Computed values

BaMoWO6 in P312
functional: PBEsol
cell volume (Z = 1): 136.7 Å³
volume per atom: 15.19 Å³

strontium yttrium oxide (SrY2O4) in Fd-3m
functional: GAM
unit cell volume: 961.6 Å³
number of formula units Z: 8

Al3Pt4Ti in P4/mmm
functional: r2SCAN
cell volume (8 atoms): 118.3 Å³

Ag2CsCl3 in Immm
functional: r2SCAN+rVV10
cell volume V (Z = 2): 330.0 Å³
volume per atom: 27.50 Å³